Simulation summary

1. silver thiogallate (AgGaS$_2$) (I$\bar{4}$2d, #122), with the lattice vectors of AgGaSe$_2$: GLLB-SC hole effective mass (harmonic mean over directions) 0.474 m_e